[r²SCAN+D3(BJ)-ATM] scandium sulfide Sc2S [P6_3mc, hexagonal], Cl-for-S substitution (Cl_S), 1 in 8: ΔE_sub = 1.37 eV
[PET-OMat-S (machine-learned potential)] D022 Al3Ti, Ag-for-Ti substitution (Ag_Ti), 1 in 16: ΔE_sub = 1.88 eV
[HSE06] Be2Ge2P3As [C2, monoclinic], Ga-for-Be substitution (Ga_Be), 1 in 8 (remark: doubtful: it includes the strain energy of another functional's geometry): ΔE_sub = 1.23 eV
[optPBE-vdW] 4H-NbSe2 [P-6m2, hexagonal], W-for-Nb substitution (W_Nb) (site 3 of 3), 1 in 12: ΔE_sub = 1.11 eV
[r2SCAN] La2ZrO5 [Cmcm], Y substituting for La, 1 in 8: ΔE_sub = -0.36 eV
[rVV10] AgS2 [Fmmm], Cd substituting for Ag, 1 in 10: ΔE_sub = -0.22 eV
[r2SCAN] L12 Ni3Pt, Bi-for-Ni substitution (Bi_Ni), 1 in 24 (remark: doubtful): ΔE_sub = 1.47 eV
[PBEsol] Cd4SSe3 [P3m1, trigonal], Ag-for-Cd substitution (Ag_Cd) (site 3 of 8), 1 in 24: ΔE_sub = 1.71 eV